Computed values

Al1 Pb2 S5 Y1 (Cmc2₁)
functional: r²SCAN
convex hull distance ΔE_hull: 13 meV/atom
energy of cohesion: 4.44 eV/atom
ρ: 5.22 g/cc
formation enthalpy with spin-orbit coupling: -1.265 eV/atom

Hf1 O6 Si2 (C2/c)
functional: r²SCAN
convex hull distance ΔE_hull: 50 meV/atom
energy of cohesion: 6.90 eV/atom
ρ: 4.82 g/cc
formation enthalpy with spin-orbit coupling: -3.256 eV/atom

O8 P2 W1 (Pnma)
functional: r2SCAN+rVV10
convex hull distance ΔE_hull: 14 meV/atom
energy of cohesion: 5.76 eV/atom
ρ: 4.43 g/cc
formation enthalpy with spin-orbit coupling: -2.274 eV/atom

Cu3VO4 (I-42m)
functional: r²SCAN
convex hull distance ΔE_hull: 53 meV/atom
energy of cohesion: 4.81 eV/atom
ρ: 5.53 g/cc

F6 Li1 Na2 Ni1 (I4/mmm)
functional: r2SCAN+U
convex hull distance ΔE_hull: 43 meV/atom
ρ: 3.43 g/cc

Cs2BaBe2F8 (R-3m)
functional: r²SCAN
convex hull distance ΔE_hull: 22 meV/atom
energy of cohesion: 4.97 eV/atom
ρ: 4.40 g/cc

S4 Sn1 Tl2 Zn1 (I4̄2m)
functional: r2SCAN+rVV10
convex hull distance ΔE_hull: 30 meV/atom
energy of cohesion: 3.37 eV/atom
ρ: 6.16 g/cc
formation enthalpy with spin-orbit coupling: -0.562 eV/atom

Cl2 H12 N4 Pt1 (I4/mmm)
functional: r2SCAN+rVV10
convex hull distance ΔE_hull: 7 meV/atom
energy of cohesion: 3.49 eV/atom
ρ: 2.64 g/cc
formation enthalpy with spin-orbit coupling: -0.542 eV/atom
measured: Cl2 H12 N4 Pt1 (phase not stated): formation enthalpy = -725.5 kJ/mol